Simulation summary

[r²SCAN] W6TaTi [P4/mmm]: bare conduction-electron plasma energy Ep = 6.91 eV, lowest plasmon energy = 15.47 eV, LSPR quality factor −ε′/ε″ (λ = 633 nm) = 0.10, total solar absorptance of an opaque surface = 36 %, VLT (10 nm film) = 21 %, spectral width of the indefinite-permittivity range = 0.00 eV
[PET-MAD-S 1.6 (machine-learned potential)] CrTi2 [Cmcm], uniaxial strain ε = +2.4% along [010] (remark: without LO-TO splitting): maximum zone-center phonon frequency (no LO-TO splitting) = 266 1/cm
[r²SCAN] MgZrCoNi [F-43m]: real part of the dielectric function at 633 nm = -0.04, imaginary permittivity ε″ at 633 nm = 22
[r²SCAN] Pd2MnZn2O8 [C2/m]: electron m* at 3° relative to the a–b plane normal = 0.71 m_0, me*[010] = 2.1 m_0, electron effective mass along a direction 3° from [100] = 2.8 m_0